| compound | symmetry | case | theory | remark | result | experimental value |
|---|---|---|---|---|---|---|
| 2H-SiC | P6₃mc | - | Boltzmann equation in r2SCAN | - | fraction of the phonon thermal conductivity carried by interband tunneling at room temperature (r2SCAN BTE) 0.01 %; ratio of κL in the most conductive direction to that in the least conductive at room temperature (Boltzmann transport, r²SCAN) 1.17; lattice thermal conductivity along the least conductive direction at room temperature (BTE, r2SCAN) 428.99 W m-1 K-1; mean fractional phonon linewidth at room temperature from r²SCAN Boltzmann transport calculations 0.13 %; average κL (r2SCAN, 300 K) 477.4 W m-1 K-1 | SiC (6H, P63mc): thermal conductivity = 4.9 W/(cm K) (300 K) |
| cubic GaN(110) covered by YAg(110) | - | - | r2SCAN+rVV10 | this method failed a lab check: work of separation | work of separation 2.44 J/m2 | - |
| AgZn2InS4 | I-42m | - | r2SCAN meta-GGA | - | constant-volume specific heat capacity at 298 K 0.379 J/(g K) | - |
| Ba₂MgSbAs | Cmc2₁ | - | r2SCAN meta-GGA | - | refractive index na (E ∥ a) 2.952; index of refraction for b-polarized light 2.861; nc 2.896 | - |
| NbAu2 on 6H-SiC(000-1) | - | - | r2SCAN with HSE06 band edges | this method failed its lab check | n-type Schottky barrier height 1.82 eV; p-type Schottky barrier height 1.09 eV | - |
| ScNbAs (scandium niobium arsenide) | P4/nmm | - | r2SCAN meta-GGA | - | atomic volume 18.4 Å3/atom | - |
| Mg2Ge3S3Se2 | R-3m | - | PET-MAD-S 1.6 (machine-learned potential) | - | G_Hill 40.68 GPa; isotropic Young's modulus in the Voigt–Reuss–Hill (VRH) scheme 101.6 GPa; second-order elastic constant C11 117.7 GPa; second-order elastic constant C12 39.48 GPa; second-order elastic constant C13 44.87 GPa; second-order elastic constant C33 113.8 GPa | - |
| Ba₂IrNiO₆ (barium iridium nickel oxide) | Fm-3m | under biaxial strain of +2% in the (001) plane | HSE06 hybrid DFT | without LO-TO splitting | highest phonon wavenumber at q = 0 (without LO–TO splitting) 754 1/cm | - |
| ZrTeFI | R3m | R3m configuration, 40% heteroatomic pairs | PET-MAD-S 1.6+D3(BJ) (machine-learned potential) | - | atomic volume 25.0 Å3/atom | - |
| Cs₂AgNbSe₄ (cesium silver niobium selenide) | Fddd | - | r2SCAN+rVV10 | - | constant-volume specific heat capacity at 298 K 0.245 J/(g K) | - |
| AgAuSe (silver gold selenide) | P2₁ | - | r2SCAN+rVV10 | - | formation energy per atom -0.05 eV per atom | - |
| WTe2 | P63/mmc | temperature: 600, bands: hse06, carriers: holes, doping: 19 | r2SCAN's bands fitted to HSE06's (with spin-orbit coupling) | - | bandgap of the input band structure (HSE06 with SOC) 0.82 eV | - |